First-principles data

When interstitial Mo in scheelite-type MoCaO₄ (I4₁/a) is calculated with r2SCAN with HSE06 band edges (remark: further charges may be stable), the full width at half maximum of the emission band at 300 K for electron capture at charge +3 is 0.59 eV.
We ran r2SCAN with HSE06 band edges on Al on Hf's site in Cs2HfF6 (P-3m1) (remark: further charges may be stable) and found that its full width at half maximum of the emission band at 300 K for electron capture at charge 0 is 0.99 eV.
We ran r2SCAN with HSE06 band edges on W on Sb's site in Ba2DySbO6 (Fm-3m) (remark: further charges may be stable) and found that its emission bandwidth at 300 K for hole capture by a center of charge 0 is 0.70 eV.
We ran r2SCAN with HSE06 band edges on S-site Cl in NaBS₂ (R3̄c) (18e site (0.24, 0, 0.25)) (remark: further charges may be stable) and found that its emission bandwidth at 300 K for hole capture by a center of charge 0 is 0.57 eV.
We ran r2SCAN with HSE06 band edges on S-site N in Sc₂O₂S (P6₃/mmc) and found that its full width at half maximum of the emission band at 300 K for electron capture at charge 0 is 0.57 eV.
When N on S's site in HP2-SiS2 (P21/c) (site 4e at 0.41 0.14 0.58) is calculated with r2SCAN with HSE06 band edges, the full width at half maximum of the emission band at 300 K for electron capture at charge 0 is 0.50 eV.
We ran DFT-HSE06 on interstitial La in hexagonal La₂O₃ and found that its emission bandwidth at 300 K for hole capture by a center of charge +2 is 0.48 eV.
We ran r2SCAN with HSE06 band edges on O-site N in BaZn₃V₂O₁₀H₂ (R3̄m) (6c position, (x, y, z) = (0, 0, 0.21)) (remark: By its imaginary polar vibration the perfect crystal would distort at 0 K, and these numbers are for the undistorted form) and found that its full width at half maximum of the emission band at 300 K for electron capture at charge 0 is 0.59 eV.
When interstitial Ta in M'-LuTaO4 (P2/c) is calculated with r2SCAN with HSE06 band edges, the emission bandwidth at 300 K for hole capture by a center of charge +4 is 0.71 eV.
When a Mo interstitial defect in zinc-blende ZnTe is calculated with DD-RSH-CAM, the emission bandwidth at 300 K for hole capture by a center of charge 0 is 0.26 eV.
When O-site F in Ti₃Mg₂O₈ (P6₃mc) (6c position, (x, y, z) = (0.16, 0.84, 0.27)) is calculated with r2SCAN with HSE06 band edges (remark: further charges may be stable), the emission bandwidth at 300 K for hole capture by a center of charge 0 is 0.59 eV.
When Ga-site Cr in AlGaP₂ (R3m) is calculated with r2SCAN with HSE06 band edges, the emission bandwidth at 300 K for hole capture by a center of charge -1 is 0.23 eV.
We ran r2SCAN with HSE06 band edges on Ge on Ta's site in B-Ta2O5 (C2/c) and found that its full width at half maximum of the emission band at 300 K for electron capture at charge 0 is 0.56 eV.
We ran r2SCAN with HSE06 band edges on a Ga vacancy in α-Ga₂O₃ (R3̄c) and found that its full width at half maximum of the emission band at 300 K for electron capture at charge -2 is 0.70 eV.
When Si-site C in sinoite (Si₂ON₂) is calculated with r2SCAN with HSE06 band edges, the emission bandwidth at 300 K for hole capture by a center of charge -2 is 1.02 eV.
When Mg-site Li in Mg₈B₅N₁₀I (Imma) (Wyckoff 8i, at 0.2 0.25 0.03 in direct coordinates) is calculated with r2SCAN with HSE06 band edges (remark: further charges may be stable), the full width at half maximum of the emission band at 300 K for electron capture at charge 0 is 0.58 eV.